r2SCAN+U predicts that triclinic CaCoO4Sr (space group P-1) has a V/N of 14.7 Å³ per atom.
r2SCAN with HSE06 band edges predicts that a F-on-O substitution (FO) in MgNa2O12Si5 clinopyroxene (Wyckoff position 4g (0.19, 0.49, 0.9), chemical potential limit giving the lowest defect formation energy) has a formation energy at the VBM for charge state +1 of -2.94 eV and a formation energy at the VBM for charge state -1 of 8.59 eV.
r2SCAN+rVV10 with HSE06 band edges predicts that a H interstitial defect (H(i)) in rhombohedral Ga2MgS2Se2 (space group R-3m) has an ε(+/-) − E_v of 1.90 eV and an E_c − ε(+/-) of 0.48 eV.
r2SCAN meta-GGA gives monoclinic Ni3Pt2 (space group P21/m) a mean Bader atomic volume of nickel of 11.0 Å^3 and a mean Bader atomic volume of platinum of 15.7 Å^3.
r2SCAN+rVV10 predicts that a Cu3Au(111) coating on Al-terminated Ti2AlN(0001) (remark: this method failed its lab check) has a W_sep of 3.09 J/m2, an interfacial work of adhesion (bounded above by 2γ of the metal) of 3.09 J/m2 and a contact angle θ of 26 degrees.
HSE06 hybrid DFT predicts that the In–vacancy pair moving on the B sublattice in cubic AsB (space group F-43m) (zinc-blende, 3- charge state) (remark: The r2SCAN search in 216 sites also met a path whose top is at only about 3.4 eV) has a migration barrier for 3D diffusion of 4.03 eV and an energy of the highest saddle point for an impurity jump of 1.42 eV.
r2SCAN meta-GGA predicts that hexagonal B4ScV (space group P6/mmm) has a reflectance at a wavelength of 450 nm of 49 %, a reflectance at a wavelength of 550 nm of 56 %, a reflectance at a wavelength of 633 nm of 58 % and a reflectance at a wavelength of 650 nm of 58 %.
r2SCAN+rVV10 gives monoclinic PRbSe4Sn (space group P21/m) a principal EFG component V_zz at the P site of 0.76 ×10²¹ V/m² and an asymmetry parameter of the electric field gradient at P of 0.07.